Computed values

Calculations on a dilute Cu solute in Zr3B2N2 in R-3m with DFT-r2SCAN yield a heat of solution of Cu of 0.38 eV, a heat of solution of Cu at saturation of 0.51 eV, a change of volume by one atom of Cu of 8.2 Å³ and an excess of the heat at saturation over that from the element of 0.14 eV. With DFT-r2SCAN, we obtain for a dilute Cu dopant in ZnCo4Fe3 in No. 141 a heat of solution of Cu of 0.37 eV, a heat of solution of Cu at saturation of 0.52 eV, a change of volume by one atom of Cu of 2.3 Å³ and an excess of the heat at saturation over that from the element of 0.15 eV. With DFT-r2SCAN, we obtain for a dilute Cu solute in inverse Heusler Fe2CoSi in F-43m a heat of solution of Cu of 0.17 eV, a heat of solution of Cu at saturation of 0.17 eV, a change of volume by one atom of Cu of 3.8 Å³ and an excess of the heat at saturation over that from the element of 0.00 eV. With DFT-r2SCAN, we obtain for a dilute Cu solute in HfTi3C4 in R-3m a heat of solution of Cu of 2.07 eV, a heat of solution of Cu at saturation of 2.07 eV, a change of volume by one atom of Cu of 9.9 Å³ and an excess of the heat at saturation over that from the element of 0.00 eV.